Computed values

- BaPbSn2O6 (Amm2): GGA-PBEsol volume of the unit cell 279.3 Å³, number of atoms in the cell 20, volume per atom 13.97 Å³
- orthorhombic Nb5Sn (Cmmm): optB88-vdW unit-cell volume (12 atoms) 227.1 Å³
- cubic Sr4Br7Cl (P-43m): r²SCAN unit-cell volume 398.5 Å³, number of formula units Z 1
- cubic Hf4MoIr3 (Im-3m): r²SCAN conventional cell volume (Z = 2) 277.6 Å³, volume per atom 17.35 Å³
- cubic ScReNi4 (F-43m): GGA-PBEsol unit cell volume 295.6 Å³, number of formula units Z 4
- monoclinic La4Zn4SiGe3 (C2): HSE12 unit cell volume 552.4 Å³, number of formula units Z 2
- monoclinic Li3NiCoMnO6 (C2): r²SCAN unit cell volume (Z = 2) 199.7 Å³, volume per atom 8.320 Å³
- tetragonal MnFe4Al2Si (P4/mmm): GGA-PBEsol volume of the conventional unit cell 86.56 Å³, number of formula units Z 1
- cubic SrTiO3 (Pm-3m): PBE+rVV10L unit cell volume (Z = 1) 60.74 Å³, volume per atom 12.15 Å³
- tetragonal Sr4Fe2NiPtO12 (I4/mmm): GGA-PBE unit cell volume (Z = 2) 474.8 Å³, volume per atom 11.87 Å³
- trigonal CsBaAuHg3 (P3m1): GGA-PBEsol volume of the conventional unit cell 199.0 Å³, number of formula units Z 1
- ScHfGe2 (Amm2): r²SCAN conventional cell volume 148.2 Å³, number of formula units Z 2, volume per atom 18.53 Å³
- monoclinic SrNiSi2O6 (C2/c): r2SCAN+U unit cell volume 458.8 Å³, number of formula units Z 4, volume per atom 11.47 Å³
- triclinic TlInCl4Br2 (P1): vdW-DF-cx volume of the conventional unit cell (8 atoms) 233.8 Å³
- orthorhombic Ta2Al3 (Fdd2): r²SCAN cell volume V 640.3 Å³, number of formula units Z 8
- orthorhombic ZnSiAs2 (Pna2_1): r²SCAN cell volume (Z = 4) 343.8 Å³, volume per atom 21.49 Å³
- lautite (CuAsS): GGA-PBEsol volume of the conventional unit cell 227.2 Å³, number of formula units Z 4, volume per atom 18.94 Å³
- orthorhombic TaZrCN (Pmm2): DFT-LDA unit cell volume (8 atoms) 89.62 Å³
- TiN: rev-vdW-DF2 volume of the unit cell (8 atoms) 75.69 Å³
- rhombohedral Sc4Pt2PdLi (R-3m): GGA-PBEsol conventional cell volume (hexagonal axes) 418.6 Å³, number of atoms in the cell 24, volume per atom 17.44 Å³
- monoclinic CuMnGa2O5 (C2/m): r2SCAN+U conventional cell volume 384.8 Å³, number of atoms in the cell 36, volume per atom 10.69 Å³
- monoclinic BaSb3 (P2_1/c): GGA-PBEsol unit-cell volume 555.8 Å³, number of formula units Z 4, volume per atom 34.74 Å³
- vaesite (NiS2): BLYP conventional cell volume 196.1 Å³, number of formula units Z 4, volume per atom 16.34 Å³
- triclinic La8Ta6WSiO32 (P1): r2SCANh cell volume V 641.3 Å³, number of formula units Z 1
- rhombohedral HfNb3Mo3Al (R3): r²SCAN unit cell volume (hexagonal axes) 411.0 Å³, number of atoms in the cell 24
- orthorhombic Ti6Mn3TlIn2 (Cmmm): r²SCAN unit cell volume 384.7 Å³, number of atoms in the cell 24, volume per atom 16.03 Å³
- tetragonal Al3AsSb2 (I-4m2): PBEsol+D3(BJ) cell volume V 319.4 Å³, number of formula units Z 2
- SrMo2SnAs6 (P-1): r²SCAN unit-cell volume 1747 Å³, number of formula units Z 8
- ZrTi3B2 (Cm): optB88-vdW volume of the unit cell 167.9 Å³, number of formula units Z 2
- trigonal ZnTiF6 (P-31c): OFR2 volume of the unit cell (16 atoms) 193.9 Å³
- CsLiCuAgBr4 (C2): MACE-MPA-0+D3(BJ) (machine-learned potential) unit cell volume (Z = 2) 501.9 Å³
- orthorhombic C3H20N4Se10 (Fmm2): r2SCAN+D3(BJ) unit cell volume 2282 Å³, number of atoms in the cell 148, volume per atom 15.42 Å³